Computed values

| formula | space group | theory | result |
|---|---|---|---|
| Sr2BiSbO6 | #12 | DFT-r2SCAN | electron polaron coupling constant α 1.91; polaron binding energy for electrons 110 meV; electron polaron effective mass 0.63 m_e; valence-band Fröhlich constant 3.39; binding energy of the hole polaron 201 meV |
| Sr4Hf3O10 | #139 | DFT-r2SCAN | electron polaron coupling constant α 3.40; polaron binding energy for electrons 191 meV; electron polaron effective mass 1.5 m_e; average LO phonon energy 54 meV |
| AgCd2InS4 | #8 | r2SCAN+rVV10 and r2SCAN | electron polaron coupling constant α 0.477; polaron binding energy for electrons 15 meV; electron polaron effective mass 0.15 m_e; valence-band Fröhlich constant 1.32; binding energy of the hole polaron 41 meV; average LO phonon energy 31 meV |
| Ca3(BO3)2 | Pnnm | DFT-r2SCAN | electron polaron coupling constant α 2.48; polaron binding energy for electrons 173 meV; electron polaron effective mass 0.94 m_e; average LO phonon energy 67 meV |
| BiGaTe | #8 | r2SCAN+rVV10 and r2SCAN | electron polaron coupling constant α 0.169; polaron binding energy for electrons 3.4 meV; electron polaron effective mass 0.18 m_e; valence-band Fröhlich constant 0.301; binding energy of the hole polaron 6.3 meV; polaron-renormalized hole effective mass 0.53 m_e |
| rock-salt TlCl | - | r2SCAN+rVV10 and r2SCAN | electron polaron coupling constant α 2.63; polaron binding energy for electrons 57 meV; electron polaron effective mass 0.58 m_e; valence-band Fröhlich constant 2.99; binding energy of the hole polaron 65 meV; polaron-renormalized hole effective mass 0.82 m_e |
| ErAgTe2 | #113 | r2SCAN+rVV10 and r2SCAN | electron polaron coupling constant α 0.748; polaron binding energy for electrons 13 meV; electron polaron effective mass 0.39 m_e; valence-band Fröhlich constant 0.786; binding energy of the hole polaron 14 meV; polaron-renormalized hole effective mass 0.46 m_e |
| LaAgSnTe3 | #11 | r2SCAN+rVV10 and r2SCAN | electron polaron coupling constant α 0.990; polaron binding energy for electrons 17 meV; electron polaron effective mass 0.70 m_e; valence-band Fröhlich constant 0.845; binding energy of the hole polaron 15 meV |
| AgAlSnTe4 | #82 | r2SCAN+rVV10 and r2SCAN | electron polaron coupling constant α 0.333; polaron binding energy for electrons 6.6 meV; electron polaron effective mass 0.39 m_e; valence-band Fröhlich constant 0.363; binding energy of the hole polaron 7.2 meV; polaron-renormalized hole effective mass 0.48 m_e |
| Cu2InAlSe2S2 | #5 | DFT-r2SCAN | electron polaron coupling constant α 0.258; polaron binding energy for electrons 8.7 meV; electron polaron effective mass 0.16 m_e; valence-band Fröhlich constant 0.711; binding energy of the hole polaron 24 meV; average LO phonon energy 34 meV |
| Ca2AlSbO6 | P21/c | DFT-r2SCAN | electron polaron coupling constant α 2.05; polaron binding energy for electrons 159 meV; electron polaron effective mass 0.78 m_e; valence-band Fröhlich constant 4.42; binding energy of the hole polaron 357 meV; polaron-renormalized hole effective mass 7.9 m_e |
| K3VO(CO3)(O2)2 | #8 | DFT-r2SCAN | electron polaron coupling constant α 15.8; valence-band Fröhlich constant 23.1; average LO phonon energy 33 meV |
| Ba2AuP | #160 | r2SCAN+rVV10 and r2SCAN | electron polaron coupling constant α 0.646; polaron binding energy for electrons 17 meV; electron polaron effective mass 0.48 m_e; average LO phonon energy 25 meV |
| Ca2CdP2 | #36 | DFT-r2SCAN | electron polaron coupling constant α 0.899; polaron binding energy for electrons 33 meV; electron polaron effective mass 0.54 m_e; valence-band Fröhlich constant 0.845; binding energy of the hole polaron 31 meV; polaron-renormalized hole effective mass 0.51 m_e |
| Sr3InAlO6 | #167 | DFT-r2SCAN | electron polaron coupling constant α 1.82; polaron binding energy for electrons 120 meV; electron polaron effective mass 0.57 m_e; average LO phonon energy 64 meV |
| C6H15NO8 | #4 | r2SCAN+rVV10 and r2SCAN | electron polaron coupling constant α 9.50; valence-band Fröhlich constant 12.2; average LO phonon energy 66 meV |